Computed values

rhombohedral Cs3Ag3P2 in R-3m, rhombohedral / full matrix elements in PBEsol, on HSE06's bands / μ_h from full matrix elements: 5 cm²/Vs